DFT results

| Formula | Symmetry | Method | Remark | Result |
|---|---|---|---|---|
| CaLaCo₄As₄ | P4/mmm, no. 123 | HSE06 | - | unit cell volume 165.6 Å³; number of formula units Z 1 |
| NdMnAsO | P4/nmm, no. 129 | r2SCAN | - | conventional cell volume 148.2 Å³; number of formula units Z 2 |
| HfRu₂Te₆ | Pnma, no. 62 | r2SCAN+rVV10 | - | unit cell volume (36 atoms) 886.0 Å³; volume per atom 24.61 Å³ |
| Mg2YSnN | P4/mmm | r2SCAN | - | conventional cell volume 92.45 Å³; number of formula units Z 1; volume per atom 18.49 Å³ |
| Nb₂Pt₃ | I4/mmm, no. 139 | BEEF-vdW | - | cell volume (Z = 2) 164.3 Å³ |
| HfSiGe₂ | P3m1, no. 156 | PET-MAD-S 1.6 (machine-learned potential) | - | cell volume V 295.5 Å³; number of atoms in the cell 12; volume per atom 24.63 Å³ |
| TiCu₃ | P6₃/mmc, no. 194 | r2SCAN | - | volume of the conventional unit cell (Z = 2) 102.3 Å³; volume per atom 12.79 Å³ |
| anatase-type ZrO₂ | - | optB88-vdW | - | unit cell volume (12 atoms) 175.6 Å³; volume per atom 14.63 Å³ |
| K₂Au₂NpSe₄ | C2/m, no. 12 | r2SCAN+rVV10 | - | cell volume 465.3 Å³; number of atoms in the cell 18 |
| Sn₄CSi₃ | Pmm2, no. 25 | r2SCAN | - | cell volume (8 atoms) 192.6 Å³; volume per atom 24.07 Å³ |
| Au₂Cu₂SnBi | Cmcm, no. 63 | PET-OMat-S (machine-learned potential) | - | unit cell volume (24 atoms) 472.6 Å³ |
| Y₂NBr₃ | C2/m, no. 12 | HSE06 | - | volume of the conventional unit cell (Z = 4) 691.9 Å³ |
| Mg₄Pt₂PdZn | R-3m, no. 166 | HSE06 | - | cell volume (hexagonal axes, 24 atoms) 384.6 Å³ |
| LiCl | P6₃mc, no. 186 | vdW-DF-cx | - | unit cell volume 85.71 Å³; number of atoms in the cell 4; volume per atom 21.43 Å³ |
| WTiS₂Se₂ | P-6m2, no. 187 | PBE+D3(BJ) | - | cell volume (6 atoms) 114.5 Å³; volume per atom 19.08 Å³ |
| Hf₂FeCo₃ | R-3m, no. 166 | r2SCAN | - | conventional cell volume (hexagonal axes, Z = 3) 250.0 Å³ |
| distorted rutile MoO₂ | - | r2SCAN+rVV10 | - | volume of the unit cell 130.6 Å³; number of formula units Z 4; volume per atom 10.88 Å³ |
| LiBeInBr₄ | P2₁/m, no. 11 | r2SCAN+rVV10 | - | volume of the conventional unit cell (14 atoms) 372.4 Å³ |
| zinc-blende GaAs | F-43m | PET-OMAD-S (machine-learned potential) | - | unit cell volume (Z = 4) 181.7 Å³ |
| ZrNiCu2 | Pmc21 | r2SCAN | - | unit-cell volume (24 atoms) 331.9 Å³ |
| CoRh₂S₄ | Fd-3m, no. 227 | r2SCAN | - | cell volume V (Z = 8) 885.9 Å³ |
| CuPbF₆ | R-3, no. 148 | SevenNet-0 (machine-learned potential) | doubtful: it relaxed to a cell whose proportions differ from the given one's by over 8% | unit cell volume (hexagonal axes) 383.5 Å³; number of formula units Z 3 |
| Sc3Au | Pnma | r2SCAN | - | unit cell volume (16 atoms) 351.5 Å³; volume per atom 21.97 Å³ |
| LaSn | Pm-3m, no. 221 | WC | - | volume of the conventional unit cell 60.48 Å³; number of formula units Z 1 |
| CsGaS₂-mC16 | - | PBE | - | unit cell volume 530.2 Å³; number of formula units Z 4 |
| InAl₅P₆ | P3m1, no. 156 | PBEsol | - | unit-cell volume (12 atoms) 254.8 Å³ |
| Cu₅Au₂Al | I4/mmm, no. 139 | MACE-MPA-0 (machine-learned potential) | - | conventional cell volume (Z = 2) 221.2 Å³ |
| Zn₅SeTe₄ | Imm2, no. 44 | LDA | - | unit cell volume 530.5 Å³; number of formula units Z 2 |
| Co₃Cd₄Sn₃ | Im-3m, no. 229 | r2SCAN | - | cell volume V 777.6 Å³; number of formula units Z 4 |
| EuBaHfTiO₆ | F-43m, no. 216 | MACE-MPA-0 (machine-learned potential) | - | conventional cell volume 543.1 Å³; number of formula units Z 4; volume per atom 13.58 Å³ |
| Hg2IrCu3 | R-3m | PET-MAD-S 1.6 (machine-learned potential) | - | conventional cell volume (hexagonal axes, Z = 3) 271.6 Å³ |
| ZrTaCSi | R3m, no. 160 | SevenNet-l3i5 (machine-learned potential) | - | unit-cell volume (hexagonal axes, 12 atoms) 180.7 Å³; volume per atom 15.06 Å³ |